Simulation summary

Within HSE06 hybrid DFT, an indium-on-hafnium substitution (In_{Hf}) in Hf33.33O66.67 glass (remark: this method missed its lab check; a learned potential made the glass) is found to have a standard deviation of the vertical 0 → -1 trap level above the valence band edge, taken over sites of 0.50 eV, a standard deviation of the vertical -2 → -1 trap level above the valence band edge, taken over sites of 0.47 eV, a standard deviation of the vertical -2 → -3 trap level above the valence band edge, taken over sites of 0.27 eV and a standard deviation of the vertical -3 → -2 trap level above the valence band edge, taken over sites of 0.45 eV.

Within HSE06 hybrid DFT, interstitial Co in amorphous Si4O5N2 (remark: this method missed its lab check in oxides; a learned potential made the glass; HSE06 spreads holes too much in silica) is found to have a standard deviation of the vertical +2 → +1 trap level above the valence band edge, taken over sites of 0.42 eV, a standard deviation of the vertical +1 → +2 trap level above the valence band edge, taken over sites of 0.46 eV and a standard deviation of the vertical 0 → +1 trap level above the valence band edge, taken over sites of 0.88 eV.

A substitutional rhenium impurity at the indium site (Re(In)) in glassy InGaZnO₄ was studied in HSE06 hybrid DFT (remark: this method missed its lab check; a learned potential made the glass; often inside a band), where its standard deviation of the vertical +3 → +2 trap level above the valence band edge, taken over sites equals 0.17 eV.